With EAM (force field), we obtain for B2 cobalt aluminide [Pm3̄m] a unit cell volume of 26.15 Å³ and a number of formula units Z of 1.
With r²SCAN+rVV10, we obtain for BiCrSe₃ [P2₁/m] a cell volume of 250.0 Å³ and a number of formula units Z of 2.
Calculations on Sr2Pd15Bi2 [R-3m] with DFT-r2SCAN yield a unit cell volume (hexagonal axes, Z = 3) of 1045 Å³ and a volume per atom of 18.34 Å³.
Calculations on Ni₆CuIn₂Au₃ [Pmm2] with DFT-PBEsol yield a volume of the unit cell of 184.5 Å³, a number of formula units Z of 1 and a volume per atom of 15.38 Å³.
With vdW-DF-C09, we obtain for WMoO₆ [Amm2] a volume of the conventional unit cell of 224.8 Å³ and a number of formula units Z of 2.
Calculations on Mo₃B₂ [P4/mbm] with DFT-r2SCAN yield a unit cell volume (Z = 2) of 113.6 Å³.
With DFT-r2SCAN, we obtain for Fe6CoGe [R3m] a cell volume V (hexagonal axes) of 281.5 Å³ and a number of atoms in the cell of 24.
With DFT-r2SCAN, we obtain for GeSi2O6 [P32] a volume of the conventional unit cell (Z = 3) of 349.6 Å³.
Calculations on Ga7P4As3 [Cm] with GFN1-xTB (tight binding) yield a cell volume (28 atoms) of 646.3 Å³ and a volume per atom of 23.08 Å³.
Calculations on MnFe₃Pd₂Pt₂ [P4mm] with PET-OMat-S (machine-learned potential) yield a unit-cell volume (Z = 1) of 113.4 Å³.
Calculations on RbMgP [P4/nmm] with DFT-r2SCAN yield a volume of the unit cell of 160.3 Å³ and a number of formula units Z of 2.
Calculations on WAs [I41md] with DFT-PBEsol yield a cell volume V (Z = 4) of 128.3 Å³.
Calculations on alpha-calcium with MACE-MPA-0 (machine-learned potential) yield a volume of the unit cell (4 atoms) of 170.5 Å³.
Calculations on Li8V5S14 [P21/m] with DFT-r2SCAN yield a unit cell volume of 881.8 Å³ and a number of formula units Z of 2.
With Hartree-Fock, we obtain for AuAlTe₂ [I4̄2d] a unit cell volume of 524.6 Å³ and a number of atoms in the cell of 16.
With HSE06+D3, we obtain for TiBrCl [R3m] a unit cell volume (hexagonal axes, 9 atoms) of 212.0 Å³.
Calculations on Na₇AuSi₄O₁₂ [P1] with DFT-r2SCAN yield a conventional cell volume (24 atoms) of 315.8 Å³.
With PET-MAD-S 1.6 (machine-learned potential), we obtain for PbSi₅C₆ [P31m] a volume of the conventional unit cell of 137.6 Å³, a number of atoms in the cell of 12 and a volume per atom of 11.47 Å³.
Calculations on CaGa₄O₇ [C2/c] with DFT-r2SCAN yield a unit cell volume of 655.6 Å³ and a number of formula units Z of 4.
Calculations on Hg2Zn3Se3Te2 [Cm] with DFT-HSE06 yield a cell volume of 555.2 Å³ and a number of formula units Z of 2.
Calculations on La₂ScCl₉ [P6₃] with DFT-HSE06 yield a cell volume V of 801.4 Å³ and a number of formula units Z of 2.
With DFT-r2SCAN, we obtain for InAlTe₃ [Cm] a conventional cell volume (20 atoms) of 794.0 Å³ and a volume per atom of 39.70 Å³.
With PET-OMat-S (machine-learned potential), we obtain for TlVC2 [R3m] a unit-cell volume (hexagonal axes) of 178.1 Å³ and a number of atoms in the cell of 12.
Calculations on MnFe₄Pt₃ [Pm] with DFT-r2SCAN yield a volume of the unit cell (Z = 1) of 109.8 Å³ and a volume per atom of 13.72 Å³.